We ran r2SCAN meta-GGA on Zr3Ru2CuSn3 [P-62m] and found that its conventional cell volume is 168.3 Å³ and its number of formula units Z is 1.
We ran r2SCAN meta-GGA on the lanthanum rhodium copper antimonide La$_{2}$Rh$_{4}$CuSb$_{3}$ [P-4m2] and found that its conventional cell volume (10 atoms) is 206.9 Å³.
We ran DFT (PBEsol) on spinel CdGa2O4 [Fd-3m] and found that its conventional cell volume is 644.3 Å³, its number of formula units Z is 8 and its volume per atom is 11.51 Å³.
We ran r2SCAN meta-GGA on the tantalum niobium carbide Ta$_{6}$NbC$_{7}$ [R-3m] and found that its conventional cell volume (hexagonal axes, 42 atoms) is 468.9 Å³ and its volume per atom is 11.16 Å³.